Q: What does DFT-r2SCAN give for LiSc2RuO6 (P21/c)?
A: The mh* (7° from c*) is 2.6 m0, the effective mass of holes in the b direction is 2.9 m0 and the valence-band hole effective mass at an angle of 7° to a is 7.6 m0.

Q: What does r²SCAN+rVV10 give for MnSeS (R3m, no. 160)?
A: The hole eff. mass (ab plane) is 0.38 m0 and the hole effective mass along c is 3.1 m0.

Q: What does r²SCAN+rVV10 give for TlIn4I5 (R-3m, no. 166)?
A: The hole eff. mass (ab plane) is 0.29 m0 and the hole effective mass along c is 0.31 m0.

Task: estimate the r²SCAN+rVV10 result for Ag4IBr2Cl (I-42m, no. 121).
Answer: hole eff. mass (ab plane) 1.4 m0 and hole effective mass along c 1.2 m0